DFT results

triclinic NbSbO4 (P-1) by DFT-r2SCAN → 2p-projected electron count per O site in the occupied bands 4.9, O 2p-band center vs. VBM (occupied states) -3.28 eV